Computed values

With DFT-r2SCAN, we obtain for Hf$_6$Pt$_{16}$Si$_7$ [Fm$\bar{3}$m, #225] a unit cell volume (116 atoms) of 1810 Å³ and a volume per atom of 15.60 Å³.
With DFT-r2SCAN, we obtain for FeNiPd$_{14}$ [Amm2, #38] a unit cell volume of 468.5 Å³, a number of formula units Z of 2 and a volume per atom of 14.64 Å³.
Calculations on NaZn3GaS5 [P213] with r²SCAN+rVV10 yield a unit cell volume of 786.0 Å³, a number of atoms in the cell of 40 and a volume per atom of 19.65 Å³.
With DFT-r2SCAN, we obtain for YPtP [P$\bar{6}$m2, #187] a unit cell volume (3 atoms) of 57.07 Å³ and a volume per atom of 19.02 Å³.
With PET-OMAD-S+D3(BJ) (machine-learned potential), we obtain for InAlPAs [Pm, #6] a unit cell volume of 280.3 Å³ and a number of formula units Z of 3.
With r²SCAN+D3(BJ), we obtain for Hf$_2$ZrSnS$_8$ [C2/m, #12] a unit cell volume (48 atoms) of 1088 Å³.
With DFT-PBEsol, we obtain for TlPS$_2$Se$_2$ [C2, #5] a unit cell volume of 313.7 Å³, a number of formula units Z of 2 and a volume per atom of 26.14 Å³.
Calculations on Hg$_2$Zn$_5$Se$_7$ [I$\bar{4}$m2, #119] with DFT-HSE06 yield a unit cell volume (Z = 2) of 695.5 Å³.
With DFT-PBEsol, we obtain for Ti$_3$CoIr$_2$Rh$_3$Al$_3$ [Imm2, #44] a unit cell volume (Z = 2) of 327.2 Å³.
With MACE-MPA-0 (machine-learned potential), we obtain for Ba$_4$HfSn$_2$RuO$_{12}$ [R$\bar{3}$m, #166] a unit cell volume (hexagonal axes, 60 atoms) of 915.6 Å³ and a volume per atom of 15.26 Å³.
With PBEsol+D3, we obtain for Mg5S3Se2 [R3m] a unit cell volume (hexagonal axes) of 716.9 Å³ and a number of formula units Z of 3.
Calculations on WTa$_3$O$_8$ [Pmmm, #47] with PW91 yield a unit cell volume of 141.4 Å³ and a number of formula units Z of 1.
Calculations on PtPd2Cd [P4/mmm] with vdW-DF3-opt2 yield a unit cell volume (Z = 1) of 63.72 Å³ and a volume per atom of 15.93 Å³.
With HSEsol, we obtain for Ta$_3$Mo [P4/mmm, #123] a unit cell volume of 67.58 Å³ and a number of formula units Z of 1.
Calculations on germanous oxide [P2$_1$2$_1$2$_1$, #19] with r²SCAN+rVV10 yield a unit cell volume (16 atoms) of 237.6 Å³ and a volume per atom of 14.85 Å³.
With vdW-DF-C09, we obtain for Ti2Cd [I4/mmm] a unit cell volume of 106.0 Å³ and a number of formula units Z of 2.
With MACE-MPA-0 (machine-learned potential), we obtain for Ce$_4$Mn$_4$SiGe$_3$ [I4mm, #107] a unit cell volume of 466.4 Å³, a number of formula units Z of 2 and a volume per atom of 19.43 Å³.
With DFT-PBEsol, we obtain for CuNbVO6 [P1] a unit cell volume (9 atoms) of 119.5 Å³ and a volume per atom of 13.27 Å³.
With DFT (LDA), we obtain for In$_3$Ga$_2$N$_2$As$_3$ [Cm, #8] a unit cell volume of 394.8 Å³ and a number of formula units Z of 2.
With SevenNet-l3i5 (machine-learned potential), we obtain for palmierite-type Ba$_3$Nb$_2$O$_8$ a unit cell volume (hexagonal axes, 39 atoms) of 709.6 Å³.
With DFT-r2SCAN, we obtain for ScAu$_3$Al$_2$ [P6$_3$/mmc, #194] a unit cell volume (Z = 2) of 210.8 Å³ and a volume per atom of 17.57 Å³.
Calculations on NbAu$_2$ [P6/mmm, #191] with PET-OMat-S (machine-learned potential) yield a unit cell volume of 52.40 Å³ and a number of atoms in the cell of 3.
With SevenNet-0 (machine-learned potential), we obtain for TiSO$_5$ [Pnma, #62] a unit cell volume (28 atoms) of 396.3 Å³.
Calculations on Cu$_5$CoPd$_3$Pt [Pmm2, #25] with DFT-PBEsol yield a unit cell volume of 126.9 Å³ and a number of atoms in the cell of 10.
Calculations on NiPt$_3$As$_8$ [R$\bar{3}$, #148] with SevenNet-l3i5 (machine-learned potential) yield a unit cell volume (hexagonal axes, 36 atoms) of 649.9 Å³.
Calculations on LaPdZnSi$_2$ [I$\bar{4}$m2, #119] with PET-OMAD-S (machine-learned potential) yield a unit cell volume (Z = 2) of 176.8 Å³.
With EAM (force field), we obtain for Fe$_5$Co$_2$Pt [R3m, #160] a unit cell volume (hexagonal axes, 24 atoms) of 275.7 Å³.
With DFT-HSE06, we obtain for BaZnGa [C2/m, #12] (remark: doubtful: it relaxed to a cell whose proportions differ from the given one's by over 8%) a unit cell volume (Z = 4) of 327.2 Å³.
Calculations on CuPd$_3$ [I4/mmm, #139] with DFT-r2SCAN yield a unit cell volume of 113.2 Å³ and a number of atoms in the cell of 8.
With DFT-PBEsol, we obtain for AgZnInS$_3$ [Cm, #8] (remark: doubtful: it relaxed to a cell whose proportions differ from the given one's by over 8%) a unit cell volume (Z = 2) of 266.3 Å³.
Calculations on lead palladium oxide [Imma, #74] with MACE-MPA-0 (machine-learned potential) yield a unit cell volume (16 atoms) of 258.2 Å³.
With DFT-r2SCAN, we obtain for ScRuCuGa [F$\bar{4}$3m, #216] a unit cell volume of 235.2 Å³ and a number of formula units Z of 4.